Computed values

When MgCd2ZnGe4N8 (P1) is calculated with HSE06+D3, the calculated direct gap Eg^dir is 3.09 eV, the calculated electronic band gap Eg with SOC included is 3.09 eV, the density ρ is 6.21 g/cc and the signed distance to the hull of all other phases (positive above) is 26 meV atom⁻¹.
We ran r2SCAN+rVV10 on rhombohedral Eu₂SBr₂ (R3̄m) and found that its atomic volume is 30.6 Å^3/atom.